Calculated properties

Crystal, Space group, Case, Functional, Remark, Result, expt.
VPd6Cu5, "Cmmm, No. 65", -, r2SCAN, -, shear modulus 45.7 GPa; Young's modulus 126 GPa; Poisson ratio 0.38; density 10.4 g/cm³; hydrostatic bulk modulus 171 GPa; universal anisotropy index 7.6, -
Ru5Ir3, "Pmm2, No. 25", -, r2SCAN, -, reflectance (450 nm) 72 %; reflectance (550 nm) 69 %; reflectance (633 nm) 67 %; reflectance (650 nm) 66 %, -
CrVO3, "R3c, No. 161", -, r2SCAN+U, -, volume 9.9 Å³/atom, -
TaNbNiAl, F-43m, -, r2SCAN+rVV10, -, volume 15.3 Å³/atom, -
y-YPS, -, positive charge carriers (holes), r2SCAN + SOC, "The holes are so heavy that they may hop rather than move in bands, which the calculation assumes", Seebeck coefficient at 300 K (doping 1e+18 per cm³) 726 μV/K; Seebeck coefficient at 300 K (doping 1e+19 per cm³) 528 μV/K; Seebeck coefficient at 300 K (doping 1e+20 per cm³) 331 μV/K; Seebeck coefficient at 300 K (doping 1e+21 per cm³) 142 μV/K, -
GeC, P42/mnm, -, PBEsol, -, bulk modulus 172 GPa, -
Zr5AgGe3, P63/mcm, -, r2SCAN, -, mean Bader basin volume (Zr) 16.0 Å³; mean Bader basin volume (Ag) 20.1 Å³; mean Bader basin volume (Ge) 24.3 Å³, -
Na3FeIn2O6, "C2/m, No. 12", -, r2SCAN+U, -, electron density of states mass 0.91 m_e; effective density of conduction states at 300 K 2.2e+19 per cm³; distance to the next conduction band of its spin 0.17 eV; hole mass 4.8 m_e; hole density of states mass 11 m_e; effective density of valence states at 300 K 8.8e+20 per cm³, -
CaCo2Mn4O12, "P1, No. 1", -, r2SCAN+U+rVV10, -, energy above hull 56 meV/atom; density 4.60 g/cm³, -
Ta3Au, "Cmmm, No. 65", -, PBEsol, -, calculated band gap 0.00 eV, "Ta3Au (A15, Pm-3n): band gap = 0 eV (a metal, no gap)"
ordered PtSSe0.5Te0.5, "P1, No. 1", "Cm ordered phase, 54% dissimilar pairs", rev-vdW-DF2, -, volume 20.4 Å³/atom, -
beta-nickelous oxalate, -, -, r2SCAN+U, -, "rms displacement at 298 K (Ni, a) 0.062 Å; rms displacement at 298 K (Ni, b) 0.087 Å; rms displacement at 298 K (Ni, c) 0.086 Å; rms displacement at 298 K (C, a) 0.066 Å; rms displacement at 298 K (C, b) 0.081 Å; rms displacement at 298 K (C, c) 0.080 Å", -
C16H18ClNO2, "P21, No. 4", -, r2SCAN+rVV10 shifted to the HSE06 gap, -, onset of direct absorption at 1 per μm 5.25 eV; calculated onset above band gap 0.00 eV; onset of direct absorption at 10 per μm 5.33 eV; direct absorption at 589 nm 0.00 per μm; efficiency of an ideal solar cell 0.5 μm thick by direct absorption 0.0 %, -
Sr3Ag2As4, "C2/m, No. 12", -, r2SCAN+rVV10, -, absorption of a small sphere in water (400 to 700 nm) 13 μm²/μm³; absorption of a small sphere in water (700 to 1350 nm) 5.9 μm²/μm³, -
MgMn5Ti(PO4)6, "P1, No. 1", -, r2SCAN+U, -, effective density of valence states at 300 K 1e+21 per cm³; distance to the next valence band of its spin 0.48 eV; distance to the valence top of the other spin 0.70 eV, -
Ag2AlBO4, "I-4, No. 82", -, B3LYP, -, calculated band gap 2.81 eV, -